Mg4Bi3 (I-43d); r²SCAN+rVV10; CIELAB lightness L* 78; a* value 2; colour coordinate b* -2; C* value in CIELAB color space 3
ordered Mg0.2Zn0.8Ga (C2/m); r²SCAN; CIELAB lightness L* 89; a* value 0.00; colour coordinate b* -1; C* value in CIELAB color space 1
PdPt2B (Pnma); r²SCAN; CIELAB lightness L* 79; a* value 1; colour coordinate b* 4; C* value in CIELAB color space 4
Sc4Pd2Zn (R-3m); r²SCAN; CIELAB lightness L* 71; a* value 3; colour coordinate b* 11; C* value in CIELAB color space 11
Zr2NiGeSi (C2/m); r²SCAN; CIELAB lightness L* 75; a* value 2; colour coordinate b* 2; C* value in CIELAB color space 3
BaZn3Sb3 (P6_3/m); r²SCAN+rVV10; CIELAB lightness L* 65; a* value 0.00; colour coordinate b* -11; C* value in CIELAB color space 11
SrMg22Zn6 (Fm-3m); r²SCAN; CIELAB lightness L* 92; a* value -1; colour coordinate b* 0.00; C* value in CIELAB color space 1
YIr2In7 (I4/mmm); r²SCAN; CIELAB lightness L* 80; a* value -4; colour coordinate b* 9; C* value in CIELAB color space 10